Computed values

When antisite Sc on the Y sublattice (Sc_{Y}) in ScY3O6 (space group R-3, No. 148) (in the growth that favours it most) is calculated with r2SCAN with HSE06 band edges (remark: further charges may be stable), the formation energy in the -1 charge state with the Fermi level at the valence band maximum is 6.22 eV. We ran r2SCAN with HSE06 band edges on a Si-on-Ga substitution (Si_{Ga}) in Ga2CuAsS2 (space group I-4m2, No. 119) (in the growth that favours it most) and found that its formation energy in the +1 charge state with the Fermi level at the valence band maximum is -0.12 eV, its formation energy in the 0 charge state with the Fermi level at the valence band maximum is 0.97 eV and its formation energy in the -1 charge state with the Fermi level at the valence band maximum is 2.42 eV. When a Co-on-Zr substitution (Co_{Zr}) in ZrO2 (space group P4_2/nmc, No. 137) (in the growth that favours it most) is calculated with r2SCAN with HSE06 band edges (remark: further charges may be stable), the formation energy in the 0 charge state with the Fermi level at the valence band maximum is 2.59 eV, the formation energy in the -1 charge state with the Fermi level at the valence band maximum is 4.18 eV and the formation energy in the -2 charge state with the Fermi level at the valence band maximum is 6.68 eV. When O vacancy in La2Ti2SiO9 (space group C2/m) (site 8j at 0.16 0.26 0.48, in the growth that favours it most) is calculated with r2SCAN with HSE06 band edges (remark: further charges may be stable), the formation energy in the +2 charge state with the Fermi level at the valence band maximum is -6.58 eV.